Simulation summary

InPd5As (space group P4/mmm, no. 123) by SCAN => D(E) averaged from about 0.2 eV below to about 0.2 eV above E_F 0.151 states/eV per atom
Ti4Ru2CoCu (space group Amm2, no. 38) by r²SCAN => D(E) averaged from about 0.2 eV below to about 0.2 eV above E_F 0.660 states/eV per atom
WC-type MoC, (0001) biaxial strain, ε = -0.75% by mBEEF => D(E) averaged from about 0.2 eV below to about 0.2 eV above E_F 0.195 states/eV per atom, average electron speed at the Fermi level 5.909 10⁵ m/s, E_strained − E_unstrained 3.009 meV per atom, mean in-plane normal stress in the tension-positive convention -6.258 GPa
IrPtCu2 (space group P4mm, no. 99), constrained to the IrNiCu2 lattice by PBEsol => D(E) averaged from about 0.2 eV below to about 0.2 eV above E_F 0.832 states/eV per atom, average electron speed at the Fermi level 3.792 10⁵ m/s, orientationally averaged unscreened plasma frequency 6.244 eV, intraband plasma energy for polarisation parallel to the basal plane 6.731 eV, Drude plasma energy ħω_p along the c axis 5.133 eV, ρ_0λ averaged over transport directions 7.097 10⁻¹⁶ Ω m²
Pt4CuAl3 (space group Pmmm), at 1.5 GPa by HSE06 => D(E) averaged from about 0.2 eV below to about 0.2 eV above E_F 0.195 states/eV per atom
Hf2TiCN2 (space group I4/mmm, no. 139) by r²SCAN => D(E) averaged from about 0.2 eV below to about 0.2 eV above E_F 0.262 states/eV per atom
MgTaCu4 (space group F-43m, no. 216), (001) biaxial strain, ε = +0.75% by SCAN+rVV10 => D(E) averaged from about 0.2 eV below to about 0.2 eV above E_F 0.604 states/eV per atom
Ti3Pd5 (space group P4/mmm, no. 123) by vdW-DF3-opt1 => D(E) averaged from about 0.2 eV below to about 0.2 eV above E_F 0.673 states/eV per atom
SrCuO2 (space group Cmcm, no. 63), +2% [010] uniaxial strain, lateral dimensions fixed by LDA => D(E) averaged from about 0.2 eV below to about 0.2 eV above E_F 0.771 states/eV per atom, maximum local spin moment 0.001 μB
Sc2Pd2ZnAu (space group Amm2, no. 38) by r²SCAN => D(E) averaged from about 0.2 eV below to about 0.2 eV above E_F 0.439 states/eV per atom
Ti3W5 (space group Im-3m, no. 229) by LDA => D(E) averaged from about 0.2 eV below to about 0.2 eV above E_F 1.210 states/eV per atom, Voigt–Reuss–Hill shear modulus 63.35 GPa, E_Hill 175.0 GPa, elastic stiffness constant C11 341.4 GPa, elastic stiffness constant C12 199.0 GPa, elastic stiffness constant C44 58.59 GPa
ZrV2C (space group Cmcm, no. 63) by r2SCAN+SOC => D(E) averaged from about 0.2 eV below to about 0.2 eV above E_F 0.691 states/eV per atom
Ag2Te2Se (space group C2/m, no. 12), (001) biaxial strain, ε = -1.5% by M11-L => D(E) averaged from about 0.2 eV below to about 0.2 eV above E_F 0.592 states/eV per atom
NbRuCoAl (space group Pmmm, no. 47) by r²SCAN => D(E) averaged from about 0.2 eV below to about 0.2 eV above E_F 0.400 states/eV per atom, average electron speed at the Fermi level 4.269 10⁵ m/s, spin polarisation near the Fermi level 82.76 %, Voigt–Reuss–Hill shear modulus 104.8 GPa, E_Hill 269.5 GPa, maximum local spin moment 1.273 μB
NbSe (space group P63/mmc, no. 194) by HSE06 => D(E) averaged from about 0.2 eV below to about 0.2 eV above E_F 0.588 states/eV per atom, average electron speed at the Fermi level 6.462 10⁵ m/s
TaZrCN (space group Pmm2, no. 25) by r²SCAN => D(E) averaged from about 0.2 eV below to about 0.2 eV above E_F 0.231 states/eV per atom